First-principles data

O6 Sn1 Sr2 Zr1 (P4/mmm, No. 123); rigid-ion Morse (force field); cell volume V (Z = 1) 139.3 Å³; volume per atom 13.93 Å³
Pt (Fm-3m); DFT-PBEsol; unit cell volume 60.08 Å³; number of atoms in the cell 4
In2 Se1 Te1 (Fmmm, No. 69); SCAN+rVV10; unit cell volume 961.8 Å³; number of atoms in the cell 32; volume per atom 30.06 Å³
Cu1 Se2 Zn1 (Pmn21, No. 31); DFT-r2SCAN; unit-cell volume (Z = 2) 171.3 Å³; volume per atom 21.41 Å³
Be1 Cd3 S2 Te2 (R3m, No. 160); SevenNet-l3i5 (machine-learned potential); cell volume V (hexagonal axes) 664.9 Å³; number of atoms in the cell 24; volume per atom 27.70 Å³
Heusler Ni2HfGa; rVV10; volume of the conventional unit cell (16 atoms) 228.6 Å³; volume per atom 14.29 Å³
Cs3 Fe1 O3 (P21/m, No. 11); r²SCAN+rVV10; unit cell volume 359.2 Å³; number of atoms in the cell 14
Ir1 Pd2 Te4 (C2/m, No. 12); DFT-r2SCAN; volume of the conventional unit cell 322.6 Å³; number of formula units Z 2
C11H11BrO2S (P-1); r²SCAN+rVV10; cell volume 546.0 Å³; number of formula units Z 2; volume per atom 10.50 Å³
RbSrVCl6 (P312); r²SCAN+U+rVV10; conventional cell volume (9 atoms) 283.4 Å³
ScCoC2 (P4/nmm); DFT-PBEsol; volume of the unit cell 78.59 Å³; number of atoms in the cell 8
L10 NiCu; PW91; unit-cell volume (Z = 1) 22.57 Å³